- CaRu4O8 [I4/m]: r2SCAN total spin moment per formula unit 1.36 μB
- GdPt [Pnma]: PBE total spin moment per formula unit 0.00 μB